First-principles data

Crystal & Symmetry & Method & Mean linear thermal expansion at 300 K [ppm/K] & Fully quasi harmonic thermal expansion at 300 K [ppm/K] & Mean Gruneisen parameter at 300 K & Thermal pressure at 300 K [MPa/K] & Zero point swelling [% of volume] & Volume at 300 K [Å³/atom] \\
\hline
ordered Sn$_{0.75}$Ge$_{0.25}$Te & R3m & r2SCAN+rVV10 & 14.5 & 15.8 & 1.19 & 1.5 & 0.24 & 31.60 \\